First-principles data

orthorhombic silicon disulfide, B<sub>Si</sub> by the study of a defect (r2SCAN+rVV10, against HSE06's band edges) -> defect's formation energy in mid-gap, under the growth that favours it 0.71 eV
CsCaAs [P4/nmm] by r2SCAN+rVV10 shifted to the HSE06 gap -> computed onset above band gap 0.26 eV, onset of direct absorption at 10 per μm 2.91 eV, direct absorption at 589 nm 0.00 per μm, efficiency of an ideal solar cell 0.5 μm thick by direct absorption 9.9 %
(10-1) Sr<sub>5</sub>CaSe<sub>6</sub> surface [C2/m], Sr<sub>5</sub>CaSe<sub>6</sub>-terminated, with Sr<sub>5</sub>CaSe<sub>6</sub> beneath by r2SCAN+rVV10 -> tensile surface stress averaged over directions 0.8 N/m
SrAl<sub>2</sub>ZrO<sub>6</sub> [R32] by optB88-vdW (remark: doubtful) -> hole mass (harmonic mean over directions) 2.005 m_e
RbScSSe [R3m], on the lattice of KScSSe by WC -> computed band gap 1.44 eV
ScSb<sub>3</sub>Te<sub>6</sub> [R-3m] by r2SCAN+rVV10 -> compliances at 0 K (S11 + S12) 12.9 1/TPa, compliances at 0 K (S13) -6.55 1/TPa, compliances at 0 K (S33) 37.4 1/TPa
NbZrS<sub>3</sub>Te [P3m1] by HSE06+D3(BJ) -> volume 21.1 Å³ per atom
Rb<sub>2</sub>InWF<sub>6</sub> [Fm-3m] by DFT-HSE06 -> sizes of the largest moments within atomic spheres (W) 1.49 μB